Calculated properties

r2SCAN meta-GGA run on Fe2MnSi (Fm-3m, #225) finished: elastic constant C11 = 339 GPa, elastic constant C12 = 164 GPa, elastic constant C44 = 188 GPa
r2SCAN + spin-orbit coupling run on double antiperovskite I2Na6OS finished: valence-band spin-orbit splitting ΔSO = 0.16 eV, spin splitting of the valence band = 0.00 meV, valence-band spin-splitting constant = 0.00 eV Å, conduction band spin-splitting energy = 0.00 meV, conduction-band spin-splitting coefficient α = 0.00 eV Å
r2SCAN meta-GGA run on C2NbV3 (Imma, #74) finished: interband ε2 averaged over 800–2500 nm = 37
r2SCAN+rVV10 run on P-62m TaN(10-10)/C2/m Sc2Si2O7(110) (remark: this method failed a lab check: work of separation) finished: W_sep = 2.65 J/m²
r2SCAN meta-GGA run on amorphous Al2SiO5, Cr on Si's site, mean over sites, Fermi level at the valence band's top, against bcc Cr and Si (remark: the same calculation in HSE06 failed its lab check; a learned potential made the glass) finished: ΔEf (charge state +2) = 3.13 eV, ΔEf (charge state +1) = 2.58 eV, ΔEf (charge state 0) = 3.25 eV, ΔEf (charge state -1) = 5.53 eV, ΔEf (charge state -2) = 9.75 eV
r2SCAN meta-GGA run on Mg7Au2Sn (R-3m) finished: V/N = 21 Å³ per atom
AM05 run on AlCo3Pt2 (P2/m), on the lattice of FeCo3Pt2 finished: computed bandgap = 0.0 eV
r2SCAN meta-GGA run on AuFePd2 (P4/mmm, #123) finished: N(EF) including spin-orbit coupling = 0.42 per eV per atom
r2SCAN+rVV10 run on AsBa2BiSn (P2_1/m, #11) (remark: elastically unstable) finished: elastic constant C46 = 5.4 GPa
r2SCAN meta-GGA run on NbTiZn4 (Pmmm, #47) finished: density of electronic states at εF = 0.51 per eV per atom
r2SCAN meta-GGA run on LaPd4Sc2Zn (R-3m, #166) finished: ε2^inter(3 eV) = 9.9, ε2^inter(5 eV) = 9.2
HSE06 hybrid DFT run on YCr6S8 (R-3) finished: computed smallest direct band-gap energy Eg,dir = 0.19 eV